{"formula": "bixbyite In₂O₃", "case": "complex formed by Si incorporated on the In sublattice and a native O interstitial", "xc": "HSE06", "E(2+/3+) - E_VBM [eV]": 0.33, "E_CBM - E(2+/3+) [eV]": 2.27, "E(+/2+) - E_VBM [eV]": 0.65, "E_CBM - E(+/2+) [eV]": 1.95, "E(−/+) - E_VBM [eV]": 2.23, "E_CBM - E(−/+) [eV]": 0.37}
{"formula": "tetragonal BeCd₃Te₄", "sg": "I-42m, tetragonal", "case": "Cd vacancy, site 2a at 0 0 0", "xc": "HSE06", "E(2−/−) - E_VBM [eV]": 0.57, "E_CBM - E(2−/−) [eV]": 1.50}
{"formula": "monoclinic BaZn₂As₂O₈", "sg": "P2₁/c, monoclinic", "case": "F incorporated on the O sublattice, site 4e at 0.44 0.64 0.62", "xc": "HSE06", "E(−/+) - E_VBM [eV]": 3.37, "E_CBM - E(−/+) [eV]": 1.83}
{"formula": "monoclinic AuAsOS", "sg": "P2₁, monoclinic", "case": "interstitial H", "xc": "HSE06", "remark": "further charges may be stable", "E(−/+) - E_VBM [eV]": 1.68, "E_CBM - E(−/+) [eV]": 1.19}
{"formula": "chalcopyrite SnZnP₂", "sg": "I-42d, tetragonal", "case": "Mn incorporated on the Sn sublattice", "xc": "r²SCAN with HSE06 band edges", "E(0/+) - E_VBM [eV]": 0.03, "E_CBM - E(0/+) [eV]": 1.64, "E(−/0) - E_VBM [eV]": 0.45, "E_CBM - E(−/0) [eV]": 1.22, "E(2−/−) - E_VBM [eV]": 0.91, "E_CBM - E(2−/−) [eV]": 0.77}
{"formula": "α-SnO", "sg": "P4/nmm", "case": "Y on Sn's site next to Y on Sn's site", "xc": "HSE06", "E(0/2+) - E_VBM [eV]": 0.39}
{"formula": "BaMg3TiN4", "sg": "Cm", "case": "Ba vacancy", "xc": "HSE06", "E(2−/−) - E_VBM [eV]": 0.95}
{"formula": "tetragonal Ag₂CaO₄", "sg": "I4₁/a, tetragonal", "case": "Cl incorporated on the O sublattice", "xc": "DD-RSH-CAM", "remark": "further charges may be stable", "E(0/+) - E_VBM [eV]": 2.13, "E_CBM - E(0/+) [eV]": 0.84}